Simulation summary

With r²SCAN+U, we obtain for monoclinic MnLiK2O4 (No. 12) (at 300 K) a lattice thermal conductivity of 1.4 W/m·K, an isotope-pure lattice thermal conductivity (LTC) of 1.4 W/m·K, a lattice thermal conductivity at a grain size of 100 nm of 1.3 W/m·K, a lattice contribution to the thermal diffusivity of 0.62 mm²/s, a volumetric heat capacity at constant volume of 2.24 MJ/(m³ K) and a heat-capacity-weighted anharmonic phonon linewidth as a percentage of frequency of 4.6.
With r²SCAN, we obtain for triclinic CrO5Se (No. 2) (at 600 K) a lattice thermal conductivity of 2.4 W/m·K, an isotope-pure lattice thermal conductivity (LTC) of 2.4 W/m·K, a lattice thermal conductivity at a grain size of 100 nm of 2.2 W/m·K, a lattice contribution to the thermal diffusivity of 0.77 mm²/s, a volumetric heat capacity at constant volume of 3.08 MJ/(m³ K) and a heat-capacity-weighted anharmonic phonon linewidth as a percentage of frequency of 6.2.